formula & method & binding energy [meV/Å²] & spacing [Å] & interface dipole [eV] \\
\hline
PtSe$_2$/BiTeI heterobilayer & r2SCAN+rVV10 & 12.32 & 3.57 & 0.068 \\